Simulation summary

According to r2SCAN, orthorhombic Zn$_6$Pd$_5$Mn in Immm has a mean Bader charge (Mn) of 0.68 e, a mean Bader charge (Pd) of -0.56 e and a mean Bader charge (Zn) of 0.36 e.

According to PBEsol, orthorhombic Pd$_2$MoZr$_3$Si$_3$ in Amm2 has a volume of 16.2 Å³ per atom.

According to HSE06, ordered Rb1.5K0.5TlCl3 in C2/m has a theoretical least direct gap of 4.91 eV, a theoretical band gap with spin-orbit coupling of 4.70 eV and a theoretical least direct gap with spin-orbit coupling of 4.70 eV.

At the r2SCAN with HSE06 band edges level, a nitrogen substitutional on oxygen in alpha-Li$_2$O shows a zero phonon line (electron capture at charge 0) of 3.56 eV, a relaxation energy (electron capture at charge 0) of 1.02 eV, a mean phonon energy (electron capture at charge 0) of 82 meV, a lower bound on the Huang Rhys factor (electron capture at charge 0) of 12.5, a classical barrier to nonradiative capture (electron capture at charge 0) of 1.57 eV and an emission peak if radiative (electron capture at charge 0) of 2.54 eV.

According to r2SCAN+rVV10, a self-trapped hole (STH) in monoclinic C$_{14}$H$_{10}$Br$_2$Cu$_2$N$_4$ in C2/c has a trapping energy of 0.04 eV, a level above valence band of 0.13 eV and a distortion energy of 0.09 eV.

According to dielectric-dependent PBE0, the interface between B$_{0.5}$Mg$_{0.5}$O$_{0.91}$N$_{0.23}$ and 4H-SiC (remark: a learned potential made the glass) has a theoretical insulator gap of 6.876 eV.

According to HSE06, dolomite-type CaSnB$_2$O$_6$ has a theoretical band gap of 5.91 eV.

At the r2SCAN+rVV10 level, monoclinic TaS$_3$ in C2/m shows an elastic constant (C46) of -7.7 GPa.

According to r2SCAN with HSE06 band edges, an aluminum-on-germanium antisite in monoclinic AlTlGeS$_3$ in P2$_1$/m (optimal growth conditions for forming the defect) (remark: further charges may be stable) has a formation energy with Fermi level at valence band top (charge +1) of 0.69 eV, a formation energy with Fermi level at valence band top (charge 0) of 1.22 eV and a formation energy with Fermi level at valence band top (charge -1) of 1.70 eV.

At the r2SCAN level, trigonal Ru$_2$Co in P$\bar{3}$m1 (remark: the magnetic order is undecided) shows a net magnetic moment of 0.60 μB per atom.

At the r2SCAN+rVV10 level, orthorhombic ZrAu$_2$Cs$_2$Te$_4$ in C222 shows an electrons per atom (filled shells, Cs 5p) of 6.0, a band centre from the valence band top (filled shells, Cs 5p) of -8.83 eV, an electrons per atom (filled shells, Au 5d) of 9.8, a band centre from the valence band top (filled shells, Au 5d) of -3.80 eV, an electrons per atom (filled shells, Zr 4d) of 3.0 and a band centre from the valence band top (filled shells, Zr 4d) of -2.12 eV.

At the r2SCAN+U level, orthorhombic UK$_2$Br$_5$ in Pnma shows an elastic constant (C44) of 13.4 GPa, an elastic constant (C55) of 7.9 GPa and an elastic constant (C66) of 10.8 GPa.